Simulation summary

## trigonal GaCo2Ge2 (P-3m1)
DFT (r2SCAN) results
mean imaginary part of the interband dielectric function from 800 to 2500 nm: 22

## Sm2Co7B3 (P6/mmm)
DFT (r2SCAN) results
remark: 4f moments left out
normalized volume derivative of the magnetic moment, (V/M)(dM/dV): 1.28
inverse volume compressibility: 183 GPa

## orthorhombic Zn3AgY2 (Fmmm)
DFT (r2SCAN) results
colour parameter L*: 82
CIELAB red-green coordinate a*: -1
yellowness (b*): 24
chroma C*: 24

## triclinic MnCsGe2Br8 (P-1)
r2SCAN+U+rVV10 results
magnetic moment at the Mn site: 4.01 μ_B

## ThGeSe (I4/mmm), holes
r2SCAN+SOC results
remark: The undoped crystal's own electrons and holes change the coefficient by 10 μV/K or more up to 10²¹ per cm³ at 300 K, up to 10²¹ at 600 K and up to 10²¹ at 900 K, and the second set's often at heavier doping and lower temperature too. Those values hang on the overlap, and on giving electrons and holes the same relaxation time. r2SCAN can close a real gap
Seebeck coefficient S at room temperature and doping concentration 1e+18 cm⁻³: 46 μV/K
Seebeck coefficient S at room temperature and doping concentration 1e+19 cm⁻³: 46 μV/K
Seebeck coefficient S at room temperature and doping concentration 1e+20 cm⁻³: 44 μV/K

## cubic PbRbFr2F6 (Fm-3m)
r2SCAN shifted to the HSE06 gap results
direct contribution to the absorption coefficient at 589 nm: 0.00 per μm
ideal solar cell efficiency η (thickness L = 0.5 μm, direct absorption): 4.3 %

## BeCrCm3S7 (P63)
DFT (r2SCAN) results
V/N: 20.8 Å3/atom

## β-silver metavanadate (Cm), Ag vacancy, site 2a at 0.3 0 0.91
r2SCAN with HSE06 band edges results
remark: further charges may be stable
full width at half maximum of the emission band at room temperature for electron capture at charge 0: 0.43 eV